DFT results

## Ga2O7Rb2Sb2 [P-3m1, no. 164]
r2SCAN results
second-order elastic constant C11: 131 GPa
second-order elastic constant C12: 55.9 GPa
second-order elastic constant C13: 17.9 GPa
second-order elastic constant C33: 51.0 GPa
second-order elastic constant C44: 10.0 GPa
second-order elastic constant C14: -0.4 GPa

## NaInMo2O8 [P-1]
r2SCAN results
second-order elastic constant C45: -3.6 GPa
second-order elastic constant C46: 0.6 GPa
second-order elastic constant C56: 0.3 GPa

## Ag2CuF4 [C2/m, no. 12]
r2SCAN results
second-order elastic constant C11: 107 GPa
second-order elastic constant C12: 50.8 GPa
second-order elastic constant C13: 92.2 GPa
second-order elastic constant C22: 64.0 GPa
second-order elastic constant C23: 46.7 GPa
second-order elastic constant C33: 221 GPa

## AgMg3Y3Zn2 [P-62m, no. 189]
r2SCAN results
second-order elastic constant C11: 93.5 GPa
second-order elastic constant C12: 33.7 GPa
second-order elastic constant C13: 53.5 GPa
second-order elastic constant C33: 71.4 GPa
second-order elastic constant C44: 52.0 GPa